cesium aluminum antimonide Cs6AlSb3 (space group P21/m) by r2SCAN+rVV10 => isochoric heat capacity (50 K) 176 J/(mol K), isochoric heat capacity (100 K) 219 J/(mol K), isochoric heat capacity (200 K) 239 J/(mol K), isochoric heat capacity (298 K) 244 J/(mol K), isochoric heat capacity (600 K) 248 J/(mol K), isochoric heat capacity (1000 K) 249 J/(mol K)
Ti0.56Zr0.35Al0.09O1.96 glass by r2SCAN+rVV10 (remark: a learned potential made the glass) => vibrational entropy at 300 K 2.06 k_B per atom, zero-point energy 74.2 meV/atom
Ni, +1% biaxial strain in the (110) plane by PBEsol+DMFT => electronic heat capacity coefficient γ 22.45 mJ/(mol K²) [experiment: unstrained Ni (fcc, Fm-3m): Sommerfeld coefficient 7.28 mJ/(mol K²) (specific heat)]
Hf2S (space group P-3m1) by PET-OMAD-S (machine-learned potential) => lowest optical phonon at the zone centre (negative if imaginary) 102.6 cm⁻¹, mean linear thermal expansion coefficient at 300 K 7.767 10⁻⁶/K, thermal expansion coefficient across the c axis at 300 K -1.515 10⁻⁶/K, thermal expansion coefficient along the c axis at 300 K 26.33 10⁻⁶/K, mean Grüneisen parameter at 300 K 1.467, heat capacity at constant pressure at 300 K 69.63 J/(mol K)
titanium nitride Ti4N (space group Pm-3m) by PET-OMAD-S (machine-learned potential) => lowest optical phonon at the zone centre (negative if imaginary) 201.0 cm⁻¹, mean linear thermal expansion coefficient at 300 K 4.258 10⁻⁶/K, mean Grüneisen parameter at 300 K 0.779, heat capacity at constant pressure at 300 K 105.35 J/(mol K), entropy at 298.15 K 118.60 J/(mol K)
magnesium iridium oxide Mg3IrO5 (space group Pmn21) by PET-OMat, harmonic, at constant volume, on a structure that the potential relaxed and DFT didn't => harmonic heat capacity at 298 K by a learned potential 168.3 J/(mol K)
palladium platinum sulfide PdPtS2 (space group Pmmm) by DFT (r2SCAN) => vibrational entropy (50 K) 12.4 J/(mol K), vibrational entropy (100 K) 36.0 J/(mol K), vibrational entropy (200 K) 78.4 J/(mol K), vibrational entropy (298 K) 111.2 J/(mol K), vibrational entropy (600 K) 175.6 J/(mol K), vibrational entropy (1000 K) 225.6 J/(mol K)
intermetallic MgAg6Zn5 (space group Immm) by DFT (r2SCAN) => energy above hull 15 meV/atom, cohesive energy 2.26 eV/atom, states at Fermi level 0.22 per eV per atom, unenhanced Sommerfeld coefficient 6.2 mJ/(mol K²), density 8.72 g/cm³
rubidium uranium vanadium sulfide Rb3U3VS8 (space group R-3m) by r2SCAN+rVV10 => energy above hull 24 meV/atom, cohesive energy 5.02 eV/atom, states at Fermi level 0.24 per eV per atom, unenhanced Sommerfeld coefficient 8.4 mJ/(mol K²), density 5.04 g/cm³, formation energy with spin-orbit coupling -1.681 eV/atom
intermetallic Y5Ru2Pt (space group I4/mcm) by DFT (r2SCAN) => energy above hull 23 meV/atom, cohesive energy 5.42 eV/atom, states at Fermi level 0.76 per eV per atom, unenhanced Sommerfeld coefficient 14.32 mJ/(mol K²), density 7.34 g/cm³, formation energy with spin-orbit coupling -0.557 eV/atom
Nb4InB2P (space group P-6m2) by DFT (r2SCAN) => energy above hull 66 meV/atom, cohesive energy 6.20 eV/atom, states at Fermi level 0.23 per eV per atom, unenhanced Sommerfeld coefficient 4.40 mJ/(mol K²), density 7.27 g/cm³
intermetallic NiPtAl2 (space group P4/mmm), +4.5% shear strain between [100] and [001] by PBEsol+DMFT => electronic heat capacity coefficient γ 4.220 mJ/(mol K²)
vanadium oxide V7O13 (space group P-1) by r2SCAN+U => energy above hull 4 meV/atom, states at Fermi level 0.08 per eV per atom, unenhanced Sommerfeld coefficient 4.0 mJ/(mol K²), density 4.66 g/cm³
intermetallic Fe7Ni3 (space group C2/m) by DFT (r2SCAN) => energy above hull 39 meV/atom, cohesive energy 4.70 eV/atom, states at Fermi level 0.68 per eV per atom, unenhanced Sommerfeld coefficient 16.0 mJ/(mol K²), density 8.17 g/cm³
Mg3V2Al18 (space group Fd-3m) by DFT (r2SCAN) => energy above hull 0.0 meV/atom, cohesive energy 3.60 eV/atom, states at Fermi level 0.40 per eV per atom, unenhanced Sommerfeld coefficient 21.6 mJ/(mol K²), density 2.89 g/cm³
ordered Si0.5Sn0.5 (space group I212121) by DFT-PBEsol => lowest optical phonon at the zone centre (negative if imaginary) 54.69 cm⁻¹, mean linear thermal expansion coefficient at 300 K 3.594 10⁻⁶/K, mean Grüneisen parameter at 300 K 0.478, heat capacity at constant pressure at 300 K 22.42 J/(mol K), entropy at 298.15 K 31.87 J/(mol K)
Cs2VI5Br (space group I4mm) by PBEsol+DMFT => electronic heat capacity coefficient γ 98.55 mJ/(mol K²)
intermetallic Ta5W3 (space group P4/mmm) by DFT (r2SCAN) => vibrational entropy (50 K) 26.4 J/(mol K), vibrational entropy (100 K) 98.4 J/(mol K), vibrational entropy (200 K) 212.8 J/(mol K), vibrational entropy (298 K) 287.2 J/(mol K), vibrational entropy (600 K) 424.0 J/(mol K), vibrational entropy (1000 K) 524.8 J/(mol K)
strontium iron silicide SrFe2Si2 (space group I4/mmm) by DFT (r2SCAN) => energy above hull 108 meV/atom, cohesive energy 4.35 eV/atom, states at Fermi level 0.34 per eV per atom, unenhanced Sommerfeld coefficient 4.05 mJ/(mol K²), density 4.77 g/cm³
ordered Cd0.5Hg0.5Te (space group I-42d) by DFT-PBEsol => lowest optical phonon at the zone centre (negative if imaginary) 24.36 cm⁻¹, mean Grüneisen parameter at 300 K 0.509, heat capacity at constant pressure at 300 K 48.96 J/(mol K), entropy at 298.15 K 101.04 J/(mol K)
cesium cadmium manganese bromide CsCdMn2Br8 (space group P-3) by r2SCAN+U+rVV10 => energy above hull 103 meV/atom, states at Fermi level 0.70 per eV per atom, unenhanced Sommerfeld coefficient 19.9 mJ/(mol K²), density 4.38 g/cm³
intermetallic MgIr4Ga3 (space group P4/mmm) by DFT (r2SCAN) => energy above hull 0.0 meV/atom, cohesive energy 5.37 eV/atom, states at Fermi level 0.14 per eV per atom, unenhanced Sommerfeld coefficient 2.56 mJ/(mol K²), density 14.97 g/cm³, formation energy with spin-orbit coupling -0.500 eV/atom
iron cobalt indium nitride FeCo2InN (space group P4/mmm) by PBEsol+DMFT => electronic heat capacity coefficient γ 55.20 mJ/(mol K²)
GdMnGe2O7 (space group Cmme) by r2SCAN+U => isochoric heat capacity (50 K) 26 J/(mol K), isochoric heat capacity (100 K) 79 J/(mol K), isochoric heat capacity (200 K) 156 J/(mol K), isochoric heat capacity (298 K) 201 J/(mol K), isochoric heat capacity (600 K) 251 J/(mol K), isochoric heat capacity (1000 K) 265 J/(mol K)